formula & symmetry & theory & result \\
\hline
Mn2FePt9 & P-3m1 & r2SCAN+rVV10 & volume of the conventional unit cell (12 atoms) 176.3 Å³ \\
GeV$_{2}$C$_{2}$Sn & P3m1, #156 & DFT (PBEsol) & volume of the conventional unit cell 91.62 Å³; number of formula units Z 1; volume per atom 15.27 Å³ \\
Sr$_{7}$Sc$_{2}$Ti$_{4}$V$_{2}$Sb$_{2}$O$_{17}$ & I4/mmm, #139 & r2SCAN meta-GGA & cell volume V (68 atoms) 974.4 Å³ \\
hexagonal boron nitride & - & r2SCAN+rVV10 & unit-cell volume 35.39 Å³; number of atoms in the cell 4; volume per atom 8.848 Å³ \\
ZnY$_{2}$O$_{4}$ & Fd-3m, #227 & DFT (PBEsol) & unit-cell volume 784.1 Å³; number of formula units Z 8 \\
Rb$_{2}$KNb$_{3}$O$_{9}$ & P3m1, #156 & HSE06 hybrid DFT & unit cell volume 201.6 Å³; number of atoms in the cell 15 \\
In$_{8}$SeS$_{3}$ & Cm, #8 & r2SCAN meta-GGA & conventional cell volume (24 atoms) 606.1 Å³; volume per atom 25.25 Å³ \\
La$_{3}$Pt$_{2}$Cu$_{4}$ & C2/m, #12 & DFT (PBEsol) & unit cell volume 367.9 Å³; number of atoms in the cell 18 \\
In$_{2}$(CN$_{2}$)$_{3}$ & P6$_{3}$/mcm, #193 & r2SCAN meta-GGA & unit cell volume 306.9 Å³; number of formula units Z 2 \\
HoIr & Pm-3m & MS2 & conventional cell volume (2 atoms) 37.92 Å³ \\
Sr3SnOSe4 & Cmcm & r2SCAN meta-GGA & conventional cell volume (36 atoms) 1165 Å³ \\
HfGeSi4N8 & Pm & MACE-MPA-0+D3(BJ) (machine-learned potential) & cell volume (14 atoms) 163.1 Å³ \\
AgInAsCl & R3m, #160 & MACE-MPA-0 (machine-learned potential) & unit cell volume (hexagonal axes, 12 atoms) 346.9 Å³; volume per atom 28.91 Å³ \\
UPt$_{4}$B & P6/mmm, #191 & PET-OMat-S (machine-learned potential) & cell volume V (12 atoms) 197.7 Å³ \\
alpha-yttrium trialuminide & - & r2SCAN meta-GGA & unit cell volume 157.4 Å³; number of formula units Z 2; volume per atom 19.67 Å³ \\
NiSiP$_{2}$ & P-4m2, #115 & r2SCAN meta-GGA & unit cell volume (Z = 1) 66.76 Å³ \\